First-principles data

Formula  Symmetry  Method  Remark  Result
monoclinic HgBr₃ (mercury bromide)  C2  r2SCAN meta-GGA  doubtful: it relaxed to a cell whose proportions differ from the given one's by over 8%  unit-cell volume 560.8 Å³; number of formula units Z 4
trigonal potassium hexafluorogermanate  -  r2SCAN meta-GGA  -  unit-cell volume 125.7 Å³; number of formula units Z 1
rhombohedral GeMg₄Sn  R3̄m  DFT-LDA  -  unit-cell volume (hexagonal axes, 18 atoms) 408.0 Å³
monoclinic HfZr₃N₄ (hafnium zirconium nitride)  C2/m  PET-MAD-S 1.6 (machine-learned potential)  -  unit-cell volume 192.5 Å³; number of formula units Z 2; volume per atom 12.03 Å³
orthorhombic Fe₂Pt₃Ni₃ intermetallic  Pmmm  DFT-LDA  -  unit-cell volume 98.03 Å³; number of atoms in the cell 8; volume per atom 12.25 Å³
trigonal C₇Si₂Sn₇  P3m1  DFT (PBEsol)  -  unit-cell volume 270.9 Å³; number of formula units Z 1
Cu3Au5In  Imm2  r2SCAN meta-GGA  -  unit-cell volume 289.2 Å³; number of atoms in the cell 18
tetragonal Sc₃Pd₂ intermetallic  P4/mmm  SevenNet-0 (machine-learned potential)  -  unit-cell volume (Z = 2) 195.0 Å³
monoclinic Ge₃O₈Sn  C2  PW91  -  unit-cell volume 362.2 Å³; number of formula units Z 2; volume per atom 15.09 Å³
ZrCu4Al  F-43m  MS-B86bl  -  unit-cell volume (Z = 4) 331.1 Å³; volume per atom 13.80 Å³
wurtzite cadmium selenide  -  PBE+D3(BJ)  -  unit-cell volume (4 atoms) 114.6 Å³
tetragonal RhCdAuZn₃ intermetallic  I4/mmm  r2SCAN meta-GGA  -  unit-cell volume (24 atoms) 368.8 Å³
cubic MgZn₃Se₄ (magnesium zinc selenide)  P4̄3m  r2SCAN meta-GGA  -  unit-cell volume 188.6 Å³; number of formula units Z 1
tetragonal magnesium hafnate  P4mm  r2SCAN meta-GGA  -  unit-cell volume (5 atoms) 68.51 Å³
tetragonal SrAg₂O₂ (strontium silver oxide)  I4₁/amd  r2SCAN meta-GGA  -  unit-cell volume (20 atoms) 333.6 Å³
tetragonal GeHf₂Sb₃  P4̄m2  r2SCAN+SOC  -  unit-cell volume 133.5 Å³; number of atoms in the cell 6; volume per atom 22.26 Å³
monoclinic S₂TeZn₃  Cc  HSE06 hybrid DFT  -  unit-cell volume 544.1 Å³; number of formula units Z 4
LaNiO3  C2/c  r2SCAN meta-GGA  doubtful  unit-cell volume (20 atoms) 225.2 Å³
rhombohedral AsGaInN  R3m  DFT (PBE)  -  unit-cell volume (hexagonal axes, 12 atoms) 235.8 Å³; volume per atom 19.65 Å³
antifluorite lithium selenide  -  r2SCAN meta-GGA  -  unit-cell volume (12 atoms) 216.8 Å³
DyCo4B4  P42/nmc  r2SCAN meta-GGA  -  unit-cell volume 172.3 Å³; number of atoms in the cell 18
K2BaBeI6  Cmc21  r2SCAN meta-GGA  -  unit-cell volume (Z = 4) 1780 Å³; volume per atom 44.51 Å³
cubic Ge₅N₈Sn  F4̄3m  SevenNet-0 (machine-learned potential)  -  unit-cell volume 610.1 Å³; number of formula units Z 4
orthorhombic ScUCu₄Si₄ (scandium uranium copper silicide)  Imma  PET-OMat-S (machine-learned potential)  -  unit-cell volume 612.8 Å³; number of formula units Z 4
beta-tin nitride  P6₃/m  DFT-LDA  -  unit-cell volume 222.2 Å³; number of formula units Z 2
Hf2Nb2Cu  I4/mmm  DFT (PBEsol)  -  unit-cell volume (Z = 2) 177.8 Å³
NaB5C  Pnma  r2SCAN+rVV10  -  unit-cell volume 266.3 Å³; number of formula units Z 4
Sc5Al2N7  R-3m  DFT (PBE)  -  unit-cell volume (hexagonal axes, 42 atoms) 447.7 Å³
orthorhombic FeMnSeTe  Pmm2  DFT-LDA  -  unit-cell volume (Z = 1) 75.84 Å³; volume per atom 18.96 Å³
monoclinic Cd₂Hg₂S₂SeTe  Pm  DFT (PBEsol)  -  unit-cell volume 224.4 Å³; number of formula units Z 1
orthorhombic tantalum pentoxide  Pmmn  r2SCAN meta-GGA  -  unit-cell volume 193.5 Å³; number of formula units Z 2
Ca3Pd4In2  C2/m  r2SCAN meta-GGA  -  unit-cell volume (18 atoms) 407.5 Å³; volume per atom 22.64 Å³